When W<sub>2</sub>Re [Cmmm] is calculated with r²SCAN, the lowest Γ-point phonon frequency excluding acoustic modes (imaginary reported as negative) is 90.49 cm⁻¹. When V<sub>6</sub>FeCo [Pm-3] is calculated with r²SCAN, the G is 110 GPa, the elastic modulus (E) is 280 GPa, the Poisson ratio (ν) is 0.27, the crystal density is 7.05 g/cc, the bulk modulus is 205 GPa and the elastic anisotropy index Aᵁ is 0.36. We ran r²SCAN on Ba<sub>2</sub>H<sub>2</sub>Se [P-3m1] and found that its r2SCAN band gap without spin-orbit coupling is 2.33 eV. When Li<sub>2</sub>CaBr<sub>4</sub> [C2/m] is calculated with r²SCAN, the enthalpy of formation is -1.97 eV/atom. When ZrO<sub>2</sub> (110) [Fm-3m]/BaTiO<sub>3</sub> (110) [P4mm] is calculated with r2SCAN+rVV10, the work of separation (WoS) is 1.77 J m⁻², the minimum interfacial distance is 1.86 Å and the interface dipole (ID) is 0.316 eV. We ran r²SCAN on MnNi<sub>5</sub>As [P4/mmm] and found that its ratio of the second-largest to the largest principal plasma energy is 0.85, its solar absorptivity of a planar surface is 38 %, its −Re(ε)/Im(ε) at a wavelength of 1064 nm is 0.00, its R at 1064 nm is 63 % and its reflectance difference between polarizations at 1064 nm is 7 points. We ran r²SCAN on Sr<sub>5</sub>(BO<sub>3</sub>)<sub>3</sub>Br [C222<sub>1</sub>] and found that its minimum boron–oxygen bond distance d<sub>min</sub> is 1.37 Å, its minimum strontium–oxygen bond distance d<sub>min</sub> is 2.38 Å and its minimum strontium–bromine bond distance d<sub>min</sub> is 2.97 Å. When Hf<sub>2</sub>TaW<sub>2</sub>N<sub>5</sub> [P3m1] is calculated with LDA, the atomic volume is 10.6 A^3/atom. When the (21-31) facet of Ge<sub>4</sub>Te<sub>3</sub>S [R3m] is calculated with r2SCAN+rVV10, the γ<sub>surf</sub> is 0.40 J m⁻². We ran r²SCAN on Mn3Si [Pmm2] and found that its density of states at the Fermi level is 0.64 per eV per atom. We ran r2SCAN+rVV10 on BaTiS<sub>3</sub> [P2<sub>1</sub>/m] and found that its EFG tensor eigenvalue V<sub>zz</sub> for Ba is 7.86 ×10²¹ V/m², its quadrupole asymmetry parameter for barium is 0.27, its magnitude of the Ba quadrupole coupling constant is 44.9 MHz, its max. NQR freq. (Ba) is 22.7 MHz, its EFG tensor eigenvalue V<sub>zz</sub> for Ti is 1.72 ×10²¹ V/m² and its quadrupole asymmetry parameter for titanium is 0.62. When the hydrogen–vacancy complex (H<sub>i</sub>–V<sub>B</sub>) in c-BAs is calculated with r²SCAN, the (-1/0) acceptor level above the valence band is 0.38 eV and the (-2/-1) double acceptor level above the valence band is 0.86 eV.